Computed values

Crystal & Space group & Case & Method & 50% thermal conductivity accumulation frequency at 100 nm grain size [cm⁻¹] & 90% thermal conductivity accumulation frequency at 100 nm grain size [cm⁻¹] \\
\hline
Cu$_{2}$MnCr$_{3}$Se$_{8}$ & R$\bar{3}$m & for T = 300 K & r2SCAN meta-GGA & 60 & 130 \\
Ti$_{2}$Ni$_{2}$GaBi & I$\bar{4}$2d & for T = 600 K & r2SCAN meta-GGA & 65 & 137 \\
Ba$_{2}$Hf$_{7}$O$_{16}$ & R$\bar{3}$ & for T = 300 K & r2SCAN meta-GGA & 70 & 191 \\
CaCuMg$_{30}$O$_{32}$ & P4/mmm & for T = 600 K & r2SCAN meta-GGA & 136 & 369 \\
SrMoN$_{3}$ & P1 & for T = 600 K & r2SCAN meta-GGA & 74 & 205 \\
ilmenite-type TlSbO$_{3}$ & - & for T = 300 K & r2SCAN+rVV10 & 120 & 303 \\
PbFCl-type NdSeF & - & for T = 600 K & r2SCAN meta-GGA & 76 & 176 \\
BaDy$_{2}$PdO$_{5}$ & P4/mbm & for T = 300 K & r2SCAN meta-GGA & 81 & 338 \\
BaCaZnP$_{2}$ & Cmc2$_{1}$ & for T = 300 K & r2SCAN+rVV10 & 56 & 144 \\
CaMnO$_{3}$ (calcium manganite) & Pnma & for T = 600 K & r2SCAN+U & 109 & 352 \\
BaZnP$_{2}$O$_{7}$ (barium zinc pyrophosphate) & P$\bar{1}$ & for T = 300 K & r2SCAN meta-GGA & 57 & 232 \\
Sm$_{2}$O$_{2}$(CN$_{2}$) & P$\bar{3}$m1 & for T = 300 K & r2SCAN meta-GGA & 91 & 179 \\
double perovskite Ba$_{2}$LuRuO$_{6}$ & - & for T = 600 K & r2SCAN meta-GGA & 97 & 221 \\
KEu$_{2}$I$_{5}$ & P2$_{1}$/c & for T = 300 K & r2SCAN+rVV10 & 20 & 66 \\
Cu$_{2}$Sc$_{2}$Ge$_{4}$O$_{13}$ & P2$_{1}$/m & for T = 600 K & r2SCAN meta-GGA & 67 & 293 \\
α-Rb2Te & Pnma & at 300 K & r2SCAN+rVV10 & 30 & 81 \\
LiNdTi$_{2}$O$_{6}$ & Pmc2$_{1}$ & for T = 600 K & r2SCAN meta-GGA & 74 & 369 \\
CsGdZnSe$_{3}$ & Cmcm & for T = 300 K & r2SCAN+rVV10 & 45 & 137 \\
sulvanite-type copper niobium selenide & - & for T = 600 K & r2SCAN meta-GGA & 44 & 78 \\
CrPSeS3 & C2/m & at 300 K & r2SCAN+rVV10 & 60 & 153 \\
CaCN2 & R-3m & at 600 K & r2SCAN meta-GGA & 128 & 228 \\
Ca$_{2}$PbO$_{4}$ (calcium plumbate) & Pbam & for T = 300 K & r2SCAN meta-GGA & 97 & 276 \\
Pt$_{2}$SnSe$_{6}$ & C2/m & for T = 300 K & r2SCAN+rVV10 & 70 & 121 \\
AuRhS$_{2}$ & C2/c & for T = 300 K & r2SCAN meta-GGA & 109 & 191 \\
Tl$_{2}$CdSnS$_{4}$ & I$\bar{4}$2m & for T = 300 K & r2SCAN+rVV10 & 81 & 144 \\
Zr3Pd3Sb4 & I-43d & at 300 K & r2SCAN meta-GGA & 49 & 139 \\
CoPtIrO6 & P-31c & at 300 K & r2SCAN+U & 91 & 210 \\
Sr2Cr3O8 & P-1 & at 300 K & r2SCAN+U & 82 & 240 \\
MnAlSi & Pnma & at 600 K & r2SCAN meta-GGA & 179 & 336 \\
Ba$_{3}$SrCa$_{2}$Te$_{6}$ & C2/m & for T = 300 K & r2SCAN+rVV10 & 51 & 89 \\
LaBN$_{2}$ & P$\bar{1}$ & for T = 600 K & r2SCAN meta-GGA & 68 & 284 \\
Sr6Co(CN2)2N3 & P21212 & at 300 K & r2SCAN meta-GGA & 59 & 180 \\